First-principles data

Formula	Space group	System	Functional	Remark	Result
Zn$_{3}$S$_{2}$Te	I$\bar{4}$m2	-	LDA	-	volume per atom 21 Å3/atom
Hf$_{5}$Mn$_{4}$Pd	P4/mmm	-	r2SCAN	-	E$_{f}$ -0.2 eV/atom
Li$_{2}$PbTeO$_{6}$	Pnn2	-	r2SCAN	-	effective electron mass in the c direction 0.40 m₀; electron mass parallel to the b-axis 0.43 m₀; electron mass parallel to the a-axis 0.60 m₀
HfMn$_{4}$Zn	F$\bar{4}$3m	-	r2SCAN	-	unsigned on-site spin magnetic moment (Mn, w/ SOC) 2.97 μ_B
Hf6GeAs3P2	C2/m	-	r2SCAN	-	electronic density of states at the Fermi level N(E$_{F}$) 0.35 per eV per atom
Sc$_{6}$Zn$_{2}$In	Immm	-	r2SCAN	-	net spin moment 0.0 Bohr magnetons per atom
PdAl2	I4/mmm	-	r2SCAN	-	interband imaginary permittivity ε″ at 0.5 eV 32; interband imaginary permittivity ε″ at 0.75 eV 23; interband imaginary permittivity ε″ at 1 eV 15; interband imaginary permittivity ε″ at 1.25 eV 19; interband imaginary permittivity ε″ at 1.5 eV 27; interband imaginary permittivity ε″ at 2 eV 17
Rh3Ir	Pm-3m	-1.5% uniaxial strain along [001]	PBEsol	-	softest optical mode frequency at q = 0 (negative if unstable) 159.6 cm-1
Ni$_{5}$Ag	P4/mmm	-	EAM (force field)	-	volume per atom 12 Å3/atom
double perovskite Ba$_{2}$NiMoO$_{6}$	-	-	r2SCAN+U	-	energy above the convex hull 0.0 meV/atom; density 6.64 g/cc
Li2MgUS4	P2/m	-	r2SCAN	-	energy above the convex hull 15 meV/atom; E$_{coh}$ 4.44 eV/atom; density 4.32 g/cc
FeSn$_{2}$V$_{3}$(PO$_{4}$)$_{6}$	P1	-	r2SCAN+U	-	electron effective mass m* 23.00 m₀
Sc$_{3}$PdAl$_{12}$	P4/mmm	-	r2SCAN	-	elastic tensor component C$_{11}$ 192 GPa; elastic tensor component C$_{12}$ 50.5 GPa; elastic tensor component C$_{13}$ 55.5 GPa; elastic tensor component C$_{33}$ 188 GPa; elastic tensor component C$_{44}$ 76.7 GPa; elastic tensor component C$_{66}$ 72.5 GPa
fcc Al(111)/cubic BAs(110) Schottky contact	-	-	r2SCAN+rVV10 with HSE06 band edges	this method failed a lab check: a barrier's change between two metals on one substrate	Φ$_{Bn}$ 1.32 eV; Φ$_{Bp}$ 0.43 eV
CaMgSn$_{2}$As$_{4}$	I$\bar{4}$	-	r2SCAN+rVV10	-	elastic shear modulus 14 GPa; elastic modulus 37 GPa
TiSi$_{2}$(111) (C54 type) covered by Ru(0001)	-	-	r2SCAN+rVV10	this method failed its lab check	interfacial work of separation 4.37 J/m2; W$_{ad}$ (capped at 2γ_metal) 4.37 J/m2; contact angle (CA) 70 degrees